{"compound": "rhombohedral Hf4ZrC4O", "space_group": "#160", "method": "MACE-MPA-0 (machine-learned potential)", "unit-cell volume (hexagonal axes) [Å³]": 375.8, "number of formula units Z": 3}
{"compound": "monoclinic GeF4", "space_group": "#15", "method": "vdW-DF-cx", "unit-cell volume [Å³]": 306.9, "number of atoms in the cell": 20}
{"compound": "tetragonal LiBeP", "space_group": "#129", "method": "PET-OMAD-S (machine-learned potential)", "unit-cell volume [Å³]": 76.54, "number of atoms in the cell": 6}
{"compound": "B2 PtAl", "space_group": "Pm-3m", "method": "r²SCAN", "unit-cell volume (Z = 1) [Å³]": 28.82, "volume per atom [Å³]": 14.41}
{"compound": "tetragonal ZrPbO4", "space_group": "#119", "method": "PET-OMat-S+D3(BJ) (machine-learned potential)", "unit-cell volume (Z = 2) [Å³]": 185.6}
{"compound": "NiAs-type MnSe", "space_group": "P63/mmc", "method": "LDA", "unit-cell volume [Å³]": 69.21, "number of formula units Z": 2}
{"compound": "orthorhombic YSeBr", "space_group": "#59", "method": "r²SCAN+rVV10", "unit-cell volume (Z = 2) [Å³]": 183.7, "volume per atom [Å³]": 30.62}
{"compound": "cubic LiPt3O4", "space_group": "#223", "method": "r²SCAN", "unit-cell volume [Å³]": 182.2, "number of atoms in the cell": 16}
{"compound": "orthorhombic Co2NiCuAl4", "space_group": "#25", "method": "HSE", "unit-cell volume (8 atoms) [Å³]": 93.89}
{"compound": "rhombohedral IrCuCd4Al2", "space_group": "#160", "method": "GGA-PBE", "unit-cell volume (hexagonal axes) [Å³]": 480.4, "number of formula units Z": 3, "volume per atom [Å³]": 20.02}
{"compound": "monoclinic VWSn2", "space_group": "#13", "method": "r²SCAN", "unit-cell volume (Z = 20) [Å³]": 1845, "volume per atom [Å³]": 23.06}
{"compound": "triclinic Cs3KSnO4", "space_group": "#2", "method": "r²SCAN", "unit-cell volume (18 atoms) [Å³]": 455.2}
{"compound": "tetragonal CsInClBr", "space_group": "#99", "method": "GGA-PBEsol", "unit-cell volume [Å³]": 126.8, "number of atoms in the cell": 4}
{"compound": "tetragonal Pb2MgSi2O7", "space_group": "#113", "method": "TM", "unit-cell volume [Å³]": 338.7, "number of formula units Z": 2}
{"compound": "monoclinic AgCuCl4", "space_group": "#13", "method": "r²SCAN+D4", "unit-cell volume (12 atoms) [Å³]": 274.2}
{"compound": "monoclinic Hf2TiS2Se4", "space_group": "#12", "method": "optPBE-vdW", "unit-cell volume (Z = 2) [Å³]": 436.4}
{"compound": "zinc-blende GaAs", "method": "GGA-PBE", "unit-cell volume [Å³]": 192.0, "number of atoms in the cell": 8}
{"compound": "orthorhombic Zr3N2", "space_group": "#71", "method": "r²SCAN", "unit-cell volume [Å³]": 146.6, "number of formula units Z": 2, "volume per atom [Å³]": 14.66}
{"compound": "trigonal LiBaBiCl6", "space_group": "#149", "method": "GGA-PBEsol", "unit-cell volume (9 atoms) [Å³]": 262.2}
{"compound": "triclinic C12H15N3O4", "space_group": "#1", "method": "r²SCAN+rVV10", "unit-cell volume (68 atoms) [Å³]": 586.8}
{"compound": "cubic Ba2SrRuO6", "space_group": "#225", "method": "MS-PBEl", "unit-cell volume (40 atoms) [Å³]": 641.9, "volume per atom [Å³]": 16.05}
{"compound": "rock-salt TaC", "space_group": "Fm-3m", "method": "SevenNet-l3i5 (machine-learned potential)", "unit-cell volume (Z = 4) [Å³]": 90.00, "volume per atom [Å³]": 11.25}
{"compound": "cubic RhPt", "space_group": "#221", "method": "MACE-MPA-0 (machine-learned potential)", "unit-cell volume (2 atoms) [Å³]": 31.17}
{"compound": "cubic BaLa2O4", "space_group": "#227", "method": "HSE", "unit-cell volume (56 atoms) [Å³]": 1144, "volume per atom [Å³]": 20.43}
{"compound": "D022 VAl3", "space_group": "#139", "method": "PW91", "unit-cell volume (Z = 2) [Å³]": 118.6}
{"compound": "hexagonal HfZr5N6", "space_group": "#193", "method": "GGA-PBEsol", "unit-cell volume (24 atoms) [Å³]": 281.8}
{"compound": "Ge4TeSe3", "space_group": "P3m1", "method": "r²SCAN+D4", "unit-cell volume [Å³]": 201.1, "number of formula units Z": 1}
{"compound": "rhombohedral LiFe6Si4", "space_group": "#166", "method": "PET-OMat-S (machine-learned potential)", "unit-cell volume (hexagonal axes) [Å³]": 390.0, "number of atoms in the cell": 33}
{"compound": "ZnCdF4", "space_group": "Cmmm", "method": "GGA-PBEsol", "unit-cell volume [Å³]": 161.4, "number of formula units Z": 2, "volume per atom [Å³]": 13.45}
{"compound": "monoclinic AuBiTe", "space_group": "#15", "method": "GGA-PBEsol", "remark": "doubtful: it relaxed to a cell whose proportions differ from the given one's by over 8%", "unit-cell volume (24 atoms) [Å³]": 652.4}
{"compound": "CsNbO3", "space_group": "R3m", "method": "r²SCAN+D3(BJ)-ATM", "unit-cell volume (hexagonal axes) [Å³]": 227.8, "number of formula units Z": 3, "volume per atom [Å³]": 15.19}
{"compound": "monoclinic C3H8INO2", "space_group": "#14", "method": "r²SCAN+rVV10", "unit-cell volume [Å³]": 685.8, "number of atoms in the cell": 60, "volume per atom [Å³]": 11.43}